Computed values

Q: What does HSE give for InGaUBr$_6$ [No. 163]?
A: The sizes of the largest moments within atomic spheres (U) is 1.95 μB.

Task: estimate the HSE result for K3LiMn2Cl9 [P-3m1].
Answer: sizes of the largest moments within atomic spheres (Mn) 4.19 μB

Q: What does HSE give for KCuAsCl$_6$ [No. 5]?
A: The sizes of the largest moments within atomic spheres (Cu) is 0.66 μB.

Task: estimate the HSE result for Ag$_6$SiF$_{12}$ [No. 148].
Answer: sizes of the largest moments within atomic spheres (Ag) 0.22 μB

Task: estimate the HSE result for CaVSiO$_5$ [No. 15].
Answer: sizes of the largest moments within atomic spheres (V) 0.78 μB

Task: estimate the HSE result for Zr2TiS4 [C2/m].
Answer: sizes of the largest moments within atomic spheres (Ti) 0.93 μB

Task: estimate the HSE result for NdMnO4 [I41/amd] (remark: 4f moments left out).
Answer: sizes of the largest moments within atomic spheres (Mn) 1.54 μB

Q: What does HSE give for NaPr$_2$IrO$_6$ [No. 14] (remark: 4f moments left out)?
A: The sizes of the largest moments within atomic spheres (Ir) is 0.91 μB and the sizes of the largest moments within atomic spheres (O) is 0.17 μB.

Q: What does HSE give for CsLaMnCl$_6$ [No. 149]?
A: The sizes of the largest moments within atomic spheres (Mn) is 4.51 μB.

Task: estimate the HSE result for Sr2FeMoO6 [P21/c].
Answer: sizes of the largest moments within atomic spheres (Fe) 3.98 μB and sizes of the largest moments within atomic spheres (Mo) 0.43 μB

Q: What does HSE give for PaGeSe [No. 139]?
A: The sizes of the largest moments within atomic spheres (Pa) is 0.89 μB.

Task: estimate the HSE result for LaCu$_2$O$_4$ [No. 88].
Answer: sizes of the largest moments within atomic spheres (Cu) 0.70 μB